First-principles data

A missing Zn atom in ordered Mg0.5Zn0.5Se (#31) was studied in r²SCAN+rVV10 with HSE06 band edges, where its transition level above valence band (-1/-2) equals 1.55 eV and its transition level below conduction band (-1/-2) equals 1.46 eV.

PaHI2 (#160) was studied in r²SCAN+rVV10, where its magnetisation equals 0.21 T and its spin polarisation at Fermi level equals 100 %.